{"compound": "V4WAl", "space_group": "Cmmm, No. 65", "method": "DFT-r2SCAN", "resistivity times mean free path along worst axis [×10⁻¹⁶ Ω m²]": 19.3}
{"compound": "Sr2CoIn3", "space_group": "P63/mmc", "method": "DFT-r2SCAN", "states at the Fermi level per eV per atom of its element (Sr 4d)": 0.40, "states at the Fermi level per eV per atom of its element (Co 3d)": 0.69, "states at the Fermi level per eV per atom of its element (In 5s)": 0.059, "states at the Fermi level per eV per atom of its element (In 5p)": 0.42}
{"compound": "K3Pa2PuTe6", "space_group": "C2/m, No. 12", "method": "r2SCAN+rVV10", "electrons per atom (filled shells, K 3p)": 6.0, "band centre from the Fermi level (filled shells, K 3p) [eV]": -15.20, "electrons per atom (filled shells, Pa 6d)": 2.5, "electrons per atom (filled shells, Pa 5f)": 1.9, "band centre from the Fermi level (filled shells, Pa 5f) [eV]": -0.84, "electrons per atom (filled shells, Pu 6d)": 2.0}
{"compound": "C26H36N2O6P2", "space_group": "P-1, No. 2", "method": "r2SCAN+rVV10", "energy above hull [meV/atom]": 155, "cohesive energy [eV/atom]": 4.73, "density [g/cm³]": 1.40}
{"compound": "Rh4Ir5", "space_group": "I4/mmm, No. 139", "system": "Mössbauer hyperfine parameters of 193Ir", "method": "DFT-r2SCAN", "mean isomer shift against Ir metal [mm/s]": 0.40}
{"compound": "Sr2AlGeP", "space_group": "P2_1/m, No. 11", "system": "boron replacing germanium", "method": "r2SCAN+rVV10 with HSE06 band edges", "unpaired electrons (charge 0)": 1, "unpaired electrons (charge -1)": 0.00}
{"compound": "Co2GaGe2", "space_group": "C2/c, No. 15", "method": "DFT-r2SCAN", "resistivity times mean free path along worst axis [×10⁻¹⁶ Ω m²]": 82.0}
{"compound": "Ca6Ga5Al", "space_group": "Cmmm, No. 65", "method": "DFT-r2SCAN", "states at the Fermi level per eV per atom of its element (Ca 3d)": 0.30, "states at the Fermi level per eV per atom of its element (Ga 4s)": 0.041, "states at the Fermi level per eV per atom of its element (Ga 4p)": 0.48, "states at the Fermi level per eV per atom of its element (Al 3p)": 0.43}
{"compound": "Na2ZrSiO5", "space_group": "P2_1/c, No. 14", "method": "r2SCAN + spin-orbit coupling", "r2SCAN gap with the coupling [eV]": 4.71}
{"compound": "ZrFe4Cu", "space_group": "F-43m, No. 216", "method": "DFT-r2SCAN", "magnetisation [T]": 1.27, "spin polarisation at Fermi level [%]": -18}
{"compound": "orthorhombic CoGe2(110)/orthorhombic CoB(110) interface", "method": "r2SCAN+rVV10", "work of separation [J/m²]": 3.83, "shortest distance across [Å]": 1.95, "contact potential [eV]": -0.59}
{"compound": "Sc3PtGa3", "space_group": "C2/m, No. 12", "method": "DFT-r2SCAN", "width of hyperbolic range [eV]": 0.00, "mean interband ε2 from 800 to 2500 nm": 37}
{"compound": "ordered BaZr0.25Ti0.75O3", "space_group": "R-3m, No. 166", "system": "electrons in the conduction band", "method": "HSE06 + spin-orbit coupling", "highest power factor over relaxation time (with a coefficient of at least 100 microvolt per K, 300 K) [×10¹⁰ W/(m K² s)]": 3.3, "highest power factor over relaxation time (with a coefficient of at least 100 microvolt per K, 600 K) [×10¹⁰ W/(m K² s)]": 11}
{"compound": "Sc10Sn3As3", "space_group": "P-62m, No. 189", "method": "DFT-r2SCAN", "states at the Fermi level per eV per atom of its element (Sc 3d)": 0.91, "states at the Fermi level per eV per atom of its element (Sn 5s)": 0.004, "states at the Fermi level per eV per atom of its element (Sn 5p)": 0.071, "states at the Fermi level per eV per atom of its element (As 4s)": 0.004, "states at the Fermi level per eV per atom of its element (As 4p)": 0.042}
{"compound": "Ta2OTe4Br10", "space_group": "P-1, No. 2", "method": "r2SCAN+rVV10", "distance to the next valence band [eV]": 0.17}
{"compound": "Lu6WO12", "space_group": "R-3", "system": "electrons", "method": "HSE06 + spin-orbit coupling", "remark": "The electrons are so heavy that they may hop rather than move in bands, which the calculation assumes", "Seebeck coefficient at 300 K (doping 1e+18 per cm³) [μV/K]": -739, "Seebeck coefficient at 300 K (doping 1e+19 per cm³) [μV/K]": -540, "Seebeck coefficient at 300 K (doping 1e+20 per cm³) [μV/K]": -341, "Seebeck coefficient at 300 K (doping 1e+21 per cm³) [μV/K]": -136}
{"compound": "Mn2Pd7Au2", "space_group": "Imm2, No. 44", "method": "DFT-r2SCAN", "plasma frequency [eV]": 3.58, "rms Fermi velocity [×10⁵ m/s]": 4.90, "resistivity times mean free path [×10⁻¹⁶ Ω m²]": 20.2, "lowest plasma frequency [eV]": 3.35, "highest plasma frequency [eV]": 3.84, "resistivity times mean free path along best axis [×10⁻¹⁶ Ω m²]": 17.4}
{"compound": "Ca2NiAu3Ga4", "space_group": "P-4m2, No. 115", "method": "DFT-r2SCAN", "bulk modulus [GPa]": 87}
{"compound": "TlPbAcBr6", "space_group": "P4_2nm, No. 102", "method": "r2SCAN+rVV10", "field gradient Vzz (Tl) [×10²¹ V/m²]": 3.03, "field gradient's asymmetry (Tl)": 0.31, "field gradient Vzz (Pb) [×10²¹ V/m²]": -3.77, "field gradient's asymmetry (Pb)": 0.16, "field gradient Vzz (Ac) [×10²¹ V/m²]": 7.97, "field gradient's asymmetry (Ac)": 0.68}
{"compound": "CuPt3Co4O8", "space_group": "R-3m, No. 166", "method": "DFT-PBEsol", "volume [Å³ per atom]": 10.0}
{"compound": "LaPdSi", "space_group": "I41md", "system": "+1.5% uniaxial strain along [110]", "method": "PET-OMat-S (machine-learned potential)", "lowest optical phonon at the zone centre (negative if imaginary) [cm⁻¹]": 57.43}
{"compound": "Na3Eu(CO3)3", "space_group": "Ama2, No. 40", "method": "DFT-r2SCAN", "vibrational free energy (50 K) [meV/atom]": 94, "vibrational free energy (100 K) [meV/atom]": 92, "vibrational free energy (200 K) [meV/atom]": 82, "vibrational free energy (298 K) [meV/atom]": 64, "vibrational free energy (600 K) [meV/atom]": -21, "vibrational free energy (1000 K) [meV/atom]": -184}
{"compound": "Y3TcO7", "space_group": "C2221", "method": "DFT-r2SCAN", "largest atomic moment [μB]": 1.03, "magnetisation [T]": 0.00, "lead of parallel spins over the best other order [meV per magnetic atom]": -27}
{"compound": "Bi3GaO6(010) surface", "space_group": "Cmc2_1, No. 36", "system": "terminated by 2 O over O", "method": "DFT-r2SCAN", "tensile surface stress averaged over directions [N/m]": -0.1}